Calculated properties

PBEsol+DMFT run on IrNbW2 (P4_2/mmc) finished: Sommerfeld coefficient γ = 11.276 mJ/(mol K²)
r2SCAN meta-GGA run on Zn12Tm (I4/mmm) finished: energy above the convex hull = 0.0 meV/atom, DOS at the Fermi level = 0.18 per eV per atom, unrenormalized Sommerfeld coefficient γ0 = 5.5 mJ/(mol K²), crystallographic density Dx = 8.16 g/cm^3
PBEsol+DMFT run on Ni4Zr2HfGe4 (Immm), [100] axis strained uniaxially by -1% finished: Sommerfeld coefficient γ = 11.88 mJ/(mol K²)
r2SCAN meta-GGA run on HgMg2S3 (Fdd2) finished: heat capacity Cv at 50 K = 38.4 J/(mol K), heat capacity Cv at 100 K = 76.2 J/(mol K), heat capacity Cv at 200 K = 119.4 J/(mol K), heat capacity Cv at 298 K = 134.4 J/(mol K), heat capacity Cv at 600 K = 145.8 J/(mol K), heat capacity Cv at 1000 K = 148.2 J/(mol K)
PBEsol+DMFT run on PbNi2Dy (Fm-3m) finished: Sommerfeld coefficient γ = 9.204 mJ/(mol K²)
r2SCAN meta-GGA run on IrNbSi (P2_1/m) finished: energy above the convex hull = 50 meV/atom, cohesion energy = 6.96 eV atom⁻¹, DOS at the Fermi level = 0.40 per eV per atom, unrenormalized Sommerfeld coefficient γ0 = 2.79 mJ/(mol K²), crystallographic density Dx = 11.68 g/cm^3, formation energy per atom including spin-orbit coupling = -0.875 eV atom⁻¹
r2SCAN meta-GGA run on Rh14CrSc (P4/mmm) finished: energy above the convex hull = 40 meV/atom, cohesion energy = 5.41 eV atom⁻¹, DOS at the Fermi level = 1.05 per eV per atom, unrenormalized Sommerfeld coefficient γ0 = 39.7 mJ/(mol K²), crystallographic density Dx = 11.43 g/cm^3
PBEsol+DMFT run on Hf2ZrCr3N6 (P-62m) finished: Sommerfeld coefficient γ = 22.07 mJ/(mol K²)